Computed values

formula, method, calculated band gap Eg of In₀.₁₈₇₅Al₀.₆₂₅Ga₀.₁₈₇₅N [eV], calculated band gap Eg of GaN [eV]
In₀.₁₈₇₅Al₀.₆₂₅Ga₀.₁₈₇₅N/GaN heterojunction on a (0001) GaN substrate, HSE06+SOC, 3.66, 3.22